cubic MgInBr3 (Pm-3m, #221) by r2SCAN+rVV10 → net magnetic moment 0.00 μB/formula unit
rhombohedral Sr3MnPtO6 (R-3c, #167) by PBE+U → net magnetic moment 0.00 μB/formula unit